Calculated properties

Al2GaN3 in P3m1 was studied in GGA-PBEsol, where its static dielectric constant equals 9.0.